Calculated properties

Crystal & Symmetry & Method & Formation energy from the elements [eV per atom] \\
\hline
Cu₂Te₄Tl₂Zr & C222 & HSE06 hybrid DFT & -0.6 \\
CoCu₄F₂₁Li₃Na₃ & P1 & r2SCAN+U & -2.2 \\
Au₄K₂Sr & R3̄m & r2SCAN+rVV10 & -0.4 \\
BeSeTeZn & I4̄m2 & DFT (PBEsol) & -0.5 \\